{"compound": "Ni2CrSe4", "space_group": "Cm", "method": "DFT (r2SCAN)", "maximum on-site magnetic moment [μ_B]": 2.72, "μ0M [T]": 0.22, "Fermi-level spin polarization magnitude [%]": 37}
{"compound": "In3AsSe3", "space_group": "Cm", "method": "strained cells' stresses (r²SCAN+rVV10)", "P-wave modulus M as provided to AMSET [GPa]": 56}
{"compound": "Y2RuO6", "space_group": "P2_1/c", "method": "DFT (r2SCAN)", "TD-DFT optical penetration depth δp at λ = 30.4 nm [nm]": 11.7, "TD-DFT optical penetration depth δp at λ = 58.4 nm [nm]": 8.4, "reflectivity at 30.4 nm (TDDFT) [%]": 2.85, "reflectivity at 58.4 nm (TDDFT) [%]": 7.1}
{"compound": "LaAuZn3", "space_group": "I4mm", "method": "DFT (r2SCAN)", "plasma frequency ωp [eV]": 5.10, "vF,rms [×10⁵ m/s]": 5.42, "ρ0λ product [×10⁻¹⁶ Ω m²]": 11.1, "minimum plasma frequency [eV]": 4.50, "largest principal plasma frequency [eV]": 5.37, "best-axis ρλ [×10⁻¹⁶ Ω m²]": 9.57}
{"compound": "Ba2AuGe3", "space_group": "P-6m2", "method": "DFT (r2SCAN)", "partial DOS of Ba 5d states at EF per eV and Ba atom": 0.63, "partial DOS of Au 5d states at EF per eV and Au atom": 0.22, "partial DOS of Ge 4s states at EF per eV and Ge atom": 0.095, "partial DOS of Ge 4p states at EF per eV and Ge atom": 0.87}
{"compound": "Na2AuBi", "space_group": "Cmcm", "system": "conduction-band electrons", "method": "HSE06 + SOC", "absolute Seebeck coefficient S(T = 900 K) at doping level N = 1e+18 cm⁻³ [μV/K]": -58, "absolute Seebeck coefficient S(T = 900 K) at doping level N = 1e+19 cm⁻³ [μV/K]": -194, "absolute Seebeck coefficient S(T = 900 K) at doping level N = 1e+20 cm⁻³ [μV/K]": -188, "absolute Seebeck coefficient S(T = 900 K) at doping level N = 1e+21 cm⁻³ [μV/K]": -77}
{"compound": "La3VO6", "space_group": "Cmc21", "method": "r²SCAN+U", "specific heat cv at 298 K [J/(g K)]": 0.371}
{"compound": "Co5Ni6Pt", "space_group": "Cmmm", "method": "DFT (r2SCAN)", "N(EF) [per eV per atom]": 0.71}
{"compound": "SrGe2F6", "space_group": "C2/m", "method": "r²SCAN+rVV10 and r²SCAN", "wavenumber of the most intense Raman band [cm^-1]": 127, "% of total integrated Raman intensity in the dominant peak": 35, "scattering efficiency of the strongest Raman line [×10⁻⁹ per cm per sr]": 110, "differential Raman cross section per unit volume summed over all lines [×10⁻⁹ per cm per sr]": 320, "average electronic permittivity εel": 2.60}
{"compound": "GdBO3", "space_group": "C2/c", "method": "hybrid DFT (HSE06)", "calculated band gap [eV]": 6.99}
{"compound": "Rb3Ca2PaO6", "space_group": "C2/m", "method": "DFT (r2SCAN)", "average net Bader charge per Rb atom [e]": 0.81, "average net Bader charge per Ca atom [e]": 1.56, "average net Bader charge per Pa atom [e]": 2.83, "average net Bader charge per O atom [e]": -1.40}
{"compound": "P-3m1 MgCl2(0001) on P4/nmm BaHI(001)", "method": "r²SCAN+rVV10", "work per unit area to separate the interface into two free surfaces [J/m²]": 0.141, "shortest distance across the interface [Å]": 3.61, "interfacial dipole shift [eV]": -0.257}